With PET-OMat-S (machine-learned potential), we obtain for ZrSb in Cmcm a unit-cell volume (24 atoms) of 571.0 Å³. With r2SCAN, we obtain for Y3MnIn3Ge2 in P-62m a cell volume V (9 atoms) of 201.2 Å³ and a volume per atom of 22.36 Å³. With HSE06, we obtain for BaPdCuGa in R3m a cell volume (hexagonal axes, 12 atoms) of 286.1 Å³. With CHGNet 0.3.0 (machine-learned potential), we obtain for ordered Sn0.125Ge0.875 in P-43m a cell volume V (8 atoms) of 202.9 Å³. With LDA, we obtain for AlB2-type NbB2 a unit-cell volume of 26.91 Å³ and a number of atoms in the cell of 3. Calculations on WMo5 in C2/m with r2SCAN yield a unit cell volume of 188.2 Å³ and a number of formula units Z of 2. Calculations on TlOI in Pmmn with rev-vdW-DF2 yield a unit cell volume (Z = 2) of 157.7 Å³. With PBEsol+D3(BJ), we obtain for rhombohedral LaOF a unit cell volume (hexagonal axes) of 276.9 Å³, a number of atoms in the cell of 18 and a volume per atom of 15.38 Å³. With MACE-MPA-0 (machine-learned potential), we obtain for Cd2InP in Cmcm a unit-cell volume (16 atoms) of 415.2 Å³. Calculations on YFBr2 in Immm with MACE-MPA-0+D3(BJ) (machine-learned potential) yield a volume of the conventional unit cell (8 atoms) of 225.4 Å³. Calculations on K2Ca2IBr5 in Amm2 with mBEEF yield a conventional cell volume (20 atoms) of 702.9 Å³. Calculations on CuGaS2 in Fdd2 with r2SCAN yield a volume of the unit cell (32 atoms) of 594.9 Å³.